Formula & Symmetry & Theory & Result \\
\hline
AgMn$_2$FeSe$_4$ & I$\bar{4}$2m & r²SCAN & volume of the unit cell (16 atoms) 390.6 Å³ \\
Ca$_2$GaSbO$_6$ & R$\bar{3}$ & r2SCAN+rVV10 & cell volume (hexagonal axes) 342.3 Å³; number of formula units Z 3 \\
Be$_3$Ti$_7$N$_9$ & P3m1 & r²SCAN & unit-cell volume (19 atoms) 167.8 Å³ \\
tetrasodium orthosilicate & Cmcm & r²SCAN & unit cell volume (36 atoms) 456.5 Å³; volume per atom 12.68 Å³ \\
SbB2O4F & Pmn21 & r2SCANh & unit-cell volume 210.6 Å³; number of formula units Z 2; volume per atom 13.16 Å³ \\
CoNi$_2$Li & P4/mmm & MS1 & unit-cell volume (Z = 1) 44.41 Å³ \\
In$_2$YAlN$_4$ & P3m1 & SevenNet-0 (machine-learned potential) & unit cell volume 123.2 Å³; number of formula units Z 1 \\
BaPd$_2$Ga & Pmmn & SevenNet-l3i5 (machine-learned potential) & volume of the conventional unit cell 195.9 Å³; number of atoms in the cell 8 \\
P & I4/mmm & HSE06+D3(BJ) & cell volume (2 atoms) 28.77 Å³ \\
ScNi$_2$Ga$_2$ & I4/mmm & SevenNet-0 (machine-learned potential) & unit-cell volume 153.0 Å³; number of formula units Z 2; volume per atom 15.30 Å³ \\
SrCu$_2$Te$_2$ & P$\bar{3}$m1 & GGA-PBEsol & unit cell volume 122.9 Å³; number of formula units Z 1; volume per atom 24.58 Å³ \\
W$_3$MoMn$_8$ & P3m1 & GGA-PBEsol & volume of the unit cell 144.0 Å³; number of atoms in the cell 12; volume per atom 12.00 Å³ \\